Calculations on pyrochlore Ho2Sn2O7 with HSE06, with a core hole yield a spread of O 1s binding energies across sites (HSE06) of 0.12 eV.